{"formula": "SnGaF5", "sg": "C2/c, no. 15", "xc": "r²SCAN", "band-gap shift per unit pressure [meV/GPa]": 110, "calculated band-gap deformation potential dE_g/d ln V [eV]": -2.98, "calculated hydrostatic deformation potential of the lowest direct gap (dE/d ln V) [eV]": -2.93, "bulk modulus [GPa]": 27.2}
{"formula": "Cd2Sb2O7", "sg": "Imma", "xc": "r²SCAN", "band-gap shift per unit pressure [meV/GPa]": 44.0, "calculated band-gap deformation potential dE_g/d ln V [eV]": -7.53, "calculated hydrostatic deformation potential of the lowest direct gap (dE/d ln V) [eV]": -7.53, "bulk modulus [GPa]": 171}
{"formula": "MnH2P3O10·2H2O", "sg": "P2/c, no. 13", "xc": "r2SCAN+U+rVV10", "band-gap shift per unit pressure [meV/GPa]": -40.9, "calculated band-gap deformation potential dE_g/d ln V [eV]": 1.23, "logarithmic derivative of the magnetic moment with respect to volume": 0.03, "bulk modulus [GPa]": 30.0}
{"formula": "Cr3B7O13I boracite", "xc": "r2SCAN+U", "band-gap shift per unit pressure [meV/GPa]": 11.5, "calculated band-gap deformation potential dE_g/d ln V [eV]": -1.91, "calculated hydrostatic deformation potential of the lowest direct gap (dE/d ln V) [eV]": -2.07, "logarithmic derivative of the magnetic moment with respect to volume": 0.13, "bulk modulus [GPa]": 167}
{"formula": "lithium yttrium borohydride (LiY(BH4)4)", "sg": "P-42m, no. 111", "xc": "r2SCAN+rVV10", "band-gap shift per unit pressure [meV/GPa]": -131, "calculated band-gap deformation potential dE_g/d ln V [eV]": 1.45, "calculated hydrostatic deformation potential of the lowest direct gap (dE/d ln V) [eV]": 1.47, "bulk modulus [GPa]": 11.1}
{"formula": "BaZn2As2O8", "sg": "P21/c, no. 14", "xc": "r²SCAN", "band-gap shift per unit pressure [meV/GPa]": 39.2, "calculated band-gap deformation potential dE_g/d ln V [eV]": -2.02, "calculated hydrostatic deformation potential of the lowest direct gap (dE/d ln V) [eV]": -2.02, "bulk modulus [GPa]": 51.6}
{"formula": "TmAgTe2", "sg": "P-3m1", "xc": "r2SCAN+rVV10", "remark": "4f levels left out", "band-gap shift per unit pressure [meV/GPa]": -74.1, "calculated band-gap deformation potential dE_g/d ln V [eV]": 4.21, "calculated hydrostatic deformation potential of the lowest direct gap (dE/d ln V) [eV]": 3.91, "bulk modulus [GPa]": 56.8}
{"formula": "AgTlTe", "sg": "Pnma, no. 62", "xc": "r2SCAN+rVV10", "band-gap shift per unit pressure [meV/GPa]": -8.1, "calculated band-gap deformation potential dE_g/d ln V [eV]": 0.36, "calculated hydrostatic deformation potential of the lowest direct gap (dE/d ln V) [eV]": 0.92, "bulk modulus [GPa]": 43.9}
{"formula": "holmium(III) oxide (Ho2O3)", "sg": "Ia-3, no. 206", "expt.": "bulk modulus 134.68 GPa (Mn2O3 type, polycrystal, 298 K, adiabatic, resonance)", "xc": "r²SCAN", "remark": "4f levels left out", "band-gap shift per unit pressure [meV/GPa]": 26.4, "calculated band-gap deformation potential dE_g/d ln V [eV]": -4.21, "calculated hydrostatic deformation potential of the lowest direct gap (dE/d ln V) [eV]": -4.39, "bulk modulus [GPa]": 160}
{"formula": "KSb4F13", "sg": "I4/m, no. 87", "xc": "r2SCAN+rVV10", "band-gap shift per unit pressure [meV/GPa]": -61.3, "calculated band-gap deformation potential dE_g/d ln V [eV]": 1.53, "calculated hydrostatic deformation potential of the lowest direct gap (dE/d ln V) [eV]": 1.69, "bulk modulus [GPa]": 25.0}
{"formula": "CeClF2", "sg": "Cmcm", "xc": "r2SCAN+U", "band-gap shift per unit pressure [meV/GPa]": -18.3, "calculated band-gap deformation potential dE_g/d ln V [eV]": 1.10, "calculated hydrostatic deformation potential of the lowest direct gap (dE/d ln V) [eV]": 1.10, "logarithmic derivative of the magnetic moment with respect to volume": 0.04, "bulk modulus [GPa]": 59.8}
{"formula": "Sn2Al2Ca2O9", "sg": "Pbcn, no. 60", "xc": "r²SCAN", "band-gap shift per unit pressure [meV/GPa]": 51.0, "calculated band-gap deformation potential dE_g/d ln V [eV]": -6.69, "calculated hydrostatic deformation potential of the lowest direct gap (dE/d ln V) [eV]": -6.78, "bulk modulus [GPa]": 131}